Ca3C12BrF (P3m1, trigonal); a learned potential, on slabs that it relaxed and DFT didn't; mean surface energy γ of the equilibrium morphology (slabs relaxed by ML force field, not by DFT): 0.53 J/m2; relative area of the predominant {hkl} family on the equilibrium crystal shape (ECS), from MLIP-optimized slabs without DFT reoptimization: 77 %; Wulff shape flatness (MLIP-relaxed slabs, no DFT relaxation): 6.36; elongation of the equilibrium crystal shape from slabs relaxed with a machine-learned potential rather than DFT: 1; Wulff particle sphericity Ψ (surface slabs relaxed by a machine-learning force field, not DFT): 0.55